First-principles data

tetragonal CrZr5Sb2 [I4/mcm] by DFT-PBEsol -> net magnetic moment 0.00 μB/formula unit
trigonal SnTl2Te2 [P-3m1] by r2SCAN+rVV10 -> total magnetic moment 0.00 μB/formula unit
hexagonal Zr5Ge3 [P63/mcm] by r2SCAN+D3 -> total magnetic moment 0.00 μB/formula unit
orthorhombic TiZnCu2S4 [Pmn21] by DFT-r2SCAN -> total magnetic moment per formula unit 0.00 μB
YAg [Pm-3m] by DFT-r2SCAN -> total magnetic moment 0.00 μB per formula unit
NaCa3GeSe3 [P-42m] by DFT-r2SCAN -> total spin moment 0.00 μB per formula unit
monoclinic Rh2Cr [C2/m] by DFT-r2SCAN -> net magnetisation per formula unit 0.00 Bohr magnetons
trigonal sodium hexachloromolybdate(III) [P-31c] by r2SCAN+U+rVV10 -> magnetic moment 3.0 μB per formula unit
triclinic Ca3Sr3Li8Si4N12 [P1] by DFT-r2SCAN -> net moment 0.00 μB/formula unit
rhombohedral NiFe3Sb2P6O24 [R3] by r2SCAN+U -> total spin moment per formula unit 0.00 μB
monoclinic Ta2PdS6 [C2/m] by r2SCAN+rVV10 -> net magnetic moment 0.00 μB per formula unit
rhombohedral CrCdTe2 [R3m] by DFT-r2SCAN (remark: another spin order may be lower) -> magnetic moment 4.0 μB/formula unit
Ti4Fe3Ir [P4/mmm] by DFT-r2SCAN (remark: doubtful) -> total magnetic moment 0.93 μB/formula unit
cubic FeAlSr2O6 [Fm-3m] by DFT-HSE06 (remark: not the ground state) -> magnetic moment 3.0 μB/formula unit
rhombohedral FeGa2BiO6 [R3] by r2SCAN+rVV10 (remark: not the ground state) -> net moment per formula unit 5.0 μB
hexagonal Sc2O2Te [P63/mmc] by r2SCAN+rVV10 -> total magnetic moment 0.00 μB per formula unit
tetragonal BeZn4S5 [I-4m2] by DFT-r2SCAN -> total magnetic moment 0.00 μB per formula unit
rhombohedral AlPd2Fe2 [R-3m] by PBEsol+SOC (remark: another spin order may be lower) -> total spin moment 5.74 μB per formula unit
trigonal CuAgCl2 [P3m1] by r2SCAN+rVV10 -> magnetic moment 0.00 μB/formula unit
NbVO4 [P21/c] by r2SCAN+U -> total magnetic moment 0.00 μB per formula unit
orthorhombic RbSb [P212121] by HSEsol -> magnetic moment per formula unit 0.00 μB
rhombohedral V3Li16S11 [R-3m] by r2SCAN+rVV10 -> net magnetisation per formula unit 0.00 Bohr magnetons
orthorhombic NiMg2Sc3Si3 [Amm2] by DFT-r2SCAN -> magnetic moment 0.00 μB per formula unit
trigonal Ir2PuCeP2 [P-3m1] by DFT-r2SCAN -> net moment 0.00 μB/formula unit